DFT (PBEsol) run on monoclinic HfCSe4 (C2/m, #12) finished: unit cell volume = 578.1 Å³, number of atoms in the cell = 24
DFT (PBEsol) run on orthorhombic YGa2AlN4 (Pmm2, #25) finished: unit cell volume (8 atoms) = 99.86 Å³
r2SCAN meta-GGA run on orthorhombic MgHgZn2Te4 (Fmm2, #42) finished: conventional cell volume = 1007 Å³, number of formula units Z = 4
AM05 run on trigonal MgCdS2 (P3m1, #156) finished: unit cell volume = 97.28 Å³, number of formula units Z = 1
r2SCAN meta-GGA run on monoclinic Hf(CN2)2 (P2_1/c, #14) finished: conventional cell volume = 698.0 Å³, number of formula units Z = 6, volume per atom = 16.62 Å³
r2SCAN meta-GGA run on rhombohedral Li2CaZn2As2 (R-3m, #166) finished: volume of the unit cell (hexagonal axes) = 370.0 Å³, number of formula units Z = 3
DFT (PBEsol) run on trigonal Ta3Nb5N8 (P3m1, #156) finished: volume of the conventional unit cell = 170.4 Å³, number of formula units Z = 1
r2SCAN+rVV10 run on monoclinic Pr6P5 (C2/m, #12) finished: volume of the unit cell = 621.1 Å³, number of atoms in the cell = 22
r2SCAN+D4 run on orthorhombic In4AsSb3 (Pmm2, #25) finished: cell volume = 265.0 Å³, number of formula units Z = 1
DFT (PBEsol) run on monoclinic SbInP2 (Cm, #8) finished: unit-cell volume = 565.7 Å³, number of atoms in the cell = 24, volume per atom = 23.57 Å³
r2SCAN+rVV10 run on cubic Zr2SnN4 (Fd-3m, #227) finished: volume of the conventional unit cell (56 atoms) = 754.9 Å³
PBE0 run on rock-salt NaF (Fm-3m) finished: unit cell volume (Z = 4) = 99.60 Å³, volume per atom = 12.45 Å³